Computed values

formula; space group; method; result
Ti3N4; Pnma; MACE-MPA-0 (machine-learned potential); "volume of the conventional unit cell 281.7 Å³; number of atoms in the cell 28"
hexagonal BaCaTh10P12; P63/mmc; r2SCAN; "volume of the conventional unit cell 1248 Å³; number of formula units Z 2; volume per atom 26.00 Å³"
tetragonal La3Yb; I4/mmm; r2SCAN; volume of the conventional unit cell (Z = 2) 294.2 Å³
rhombohedral Mg2Fe2ZrTi(PO4)6; R3; r²SCAN+U; "volume of the conventional unit cell (hexagonal axes) 1333 Å³; number of formula units Z 3"
tetragonal HfIrAu2; P4/mmm; rev-vdW-DF2; "volume of the conventional unit cell 68.04 Å³; number of atoms in the cell 4"
cubic Zr4CP3; Pm-3m; PBEsol; "volume of the conventional unit cell 133.9 Å³; number of formula units Z 1"
orthorhombic CuO; Cmce; r²SCAN+rVV10; volume of the conventional unit cell (Z = 8) 158.7 Å³
Nb2GeC MAX phase; -; r2SCAN; "volume of the conventional unit cell (Z = 2) 114.9 Å³; volume per atom 14.36 Å³"
orthorhombic SrMg2InGa; Fmm2; LDA; "volume of the conventional unit cell 488.2 Å³; number of formula units Z 4"
monoclinic IrPt5; C2/m; PET-MAD-S 1.6 (machine-learned potential); volume of the conventional unit cell (12 atoms) 182.0 Å³
hexagonal MoRu7; P-6m2; r2SCAN; "volume of the conventional unit cell (Z = 1) 109.8 Å³; volume per atom 13.73 Å³"
rhombohedral ZnGeN2; R3m; PET-OMAD-S+D3(BJ) (machine-learned potential); "volume of the conventional unit cell (hexagonal axes) 135.3 Å³; number of formula units Z 3; volume per atom 11.27 Å³"